Li5CuS3 (P3m1, #156) by HSE06 → calculated smallest direct band-gap energy Eg,dir 3.32 eV, ρ_calc 2.41 g cm⁻³, decomposition energy ΔEd (compound minus competing phases) 4 meV atom⁻¹
Na2Ni3O6 (C2/m, #12) by HSE06 → average volume per atom 10 Å3/atom
LaYCu2O4 (P2/m) by rSCAN (remark: doubtful: it includes the strain energy of another functional's geometry) → E_mix (ref. LaCuO2 and YCuO2, both R-3m) 16.32 meV atom⁻¹
ε-Ti2N by GGA-PBEsol → ρλ along the c-axis 7.423 10⁻¹⁶ Ω m²
ThOS (P4/nmm, #129) by r²SCAN → largest principal effective mass of holes 0.98 m₀, splitting between the top two valence bands at the VBM 0.02 eV, smallest splitting between the lowest and next conduction bands near the conduction band minimum 1.26 eV, minimum splitting between the top two valence bands near the VBM 0.00 eV
ScInN2 (R3m, #160), 2.5 GPa by GGA-PBEsol (remark: doubtful) → hole conductivity effective mass (directional harmonic mean) 0.947 m₀
Cs4SrCdSe4 (I222) by HSE06 → calculated E_gap 3.0 eV
Cs2NbSbO6 (P21/m) by r²SCAN → high-frequency dielectric constant ε∞ (r2SCAN) 2.95
WMoS2Se2 (Cm, #8), two-dimensional crystal, 2-layer stack by PBE+D3(BJ) → energy of cleavage 0.6 J m-2
Hf5Ga4 (P63/mcm, #193) by r²SCAN → calculated E_gap 0.0 eV
AgCuAl (P3m1) by r²SCAN → calculated E_gap 0.0 eV
Ta4WSiB2 (I4/mcm, #140) by GGA-PBE → ΔEf -0.7 eV per atom
In3GaSe3S (P3m1, #156), Zn atom occupying a Ga lattice site, 1/4 substitution by SevenNet-l3i5 (machine-learned potential) (remark: doubtful: it includes the strain energy of another functional's geometry) → substitution energy E_sub 0.5 eV
Sc2GaN3 (I4/mmm, #139), keeping the Sc2AlN3 lattice by GGA-PBEsol (remark: doubtful: the gap is so narrow that the bands may be inverted) → electron effective mass 0.22 m₀
V6As (Cmmm, #65) by GGA-PBEsol → net spin moment 0.0 μB/atom
NiB (Pnma, #62) by LDA → density of states within about 0.2 eV of the Fermi energy 0.389 states/eV per atom